Calculated properties

When CsKHgCl4 [P21/m] is calculated with r2SCAN+rVV10, the volume of the conventional unit cell (14 atoms) is 456.5 Å³ and the volume per atom is 32.61 Å³.
We ran PET-OMat-S (machine-learned potential) on Y2SbSe [C2/m] and found that its volume of the conventional unit cell (Z = 2) is 215.7 Å³ and its volume per atom is 26.96 Å³.